Computed values

crystal  symmetry  method  result
Ag1 S3 Ta1  R3c, rhombohedral  vdW-DF-cx  conventional cell volume (hexagonal axes, 30 atoms) 592.6 Å³
As1 In2 N1  P-4m2, tetragonal  PBE  unit cell volume (4 atoms) 88.43 Å³